Calculated properties

r2SCAN+rVV10 predicts that CsCl-type SmRh(110) on top of hexagonal GaN(10-10) has a shortest distance across of 2.15 Å and an interface dipole of -0.90 eV.

r2SCAN gives Cu₃S₃SeSn (Cm) an elastic constant (C46) of 0.1 GPa.

r2SCAN with HSE06 band edges predicts that a nitrogen-for-selenium substitution in Mg₂S₄SeZn₃ (I-4m2) (remark: further charges may be stable) has an emission width at 300 K (electron capture at charge 0) of 0.47 eV.

r2SCAN predicts that P₃Sc₂Y (P-3m1) has a colour CIELAB (L*) of 69, a colour CIELAB (a*) of 0.00, a colour CIELAB (b*) of 1 and a colour CIELAB (C*) of 1.

r2SCAN+rVV10 predicts that CoPaTe₂ (P1) has an electron mass within layers of 0.93 m_e, an electron density of states mass of 2.3 m_e, an effective density of conduction states at 300 K of 9e+19 per cm³, a distance to the next conduction band of 0.35 eV, a hole mass of 0.86 m_e and a hole mass within layers of 1.5 m_e.

r2SCAN predicts that AlF₆FrMg (Imma) has a field gradient Vzz (Fr) of 1.87 ×10²¹ V/m², a field gradient's asymmetry (Fr) of 0.00, a field gradient Vzz (Mg) of -1.24 ×10²¹ V/m², a field gradient's asymmetry (Mg) of 0.17, a quadrupole coupling size (Mg) of 5.96 MHz and a highest NQR line (Mg) of 1.78 MHz.

r2SCAN gives Mg2TcGa3 (R-3m) a permittivity at 633 nm (ε1) of 6.8 and a permittivity at 633 nm (ε2) of 17.

r2SCAN with HSE06 band edges predicts that Al on Ti's site in Ti2SnO6 (P-31m) (remark: further charges may be stable) has a transition level above valence band (0/-1) of 0.85 eV and a transition level below conduction band (0/-1) of 2.62 eV.

r2SCAN gives KCd2Zn2P3 (R-3m) a colour CIELAB (L*) of 63, a colour CIELAB (a*) of 0.00, a colour CIELAB (b*) of -5 and a colour CIELAB (C*) of 5.

HSE06 + SOC predicts that electrons in Sc4SeS5 (C2/m) has a Seebeck coefficient at 600 K (doping 1e+18 per cm³) of -544 μV/K, a Seebeck coefficient at 600 K (doping 1e+19 per cm³) of -346 μV/K and a Seebeck coefficient at 600 K (doping 1e+20 per cm³) of -151 μV/K.

r2SCAN+rVV10 gives As₃AuSn₄ (R3m) a layer thickness between outermost nuclei of 13.05 Å, a layer strain when freed of 0.0 %, a layer spacing in the crystal of 16.86 Å and a shortest contact between layers of 3.80 Å.

HSE06 + SOC gives hole carriers in B₄BiO₁₂Sc₃ (R32) a Seebeck coefficient at 600 K (doping 1e+18 per cm³) of 751 μV/K, a Seebeck coefficient at 600 K (doping 1e+19 per cm³) of 553 μV/K, a Seebeck coefficient at 600 K (doping 1e+20 per cm³) of 355 μV/K and a Seebeck coefficient at 600 K (doping 1e+21 per cm³) of 161 μV/K.

r2SCAN gives Ca₃N₆SnZr₂ (C2/m) (at 300 kelvin) a median free path (heat carriers) of 49 nm, a median speed (heat carriers) of 4.1 km/s and a median lifetime (heat carriers) of 11 ps.

r2SCAN+rVV10 predicts that C11H12N2O (P21) has an energy above hull of 197 meV/atom, a cohesive energy of 4.91 eV/atom and a density of 1.38 g/cm³.

r2SCAN predicts that La₅N₆Sr (C2/m) has an elastic constant (C46) of -29.1 GPa.

r2SCAN gives Na₂PuS₄Sc (P2/m) an electrons per atom (filled shells, Sc 3d) of 1.5, an electrons per atom (filled shells, Pu 6d) of 2.1, an electrons per atom (filled shells, Pu 5f) of 5.3, a band centre from the valence band top (filled shells, Pu 5f) of -0.67 eV, an electrons per atom (filled shells, S 3p) of 4.8 and a band centre from the valence band top (filled shells, S 3p) of -3.07 eV.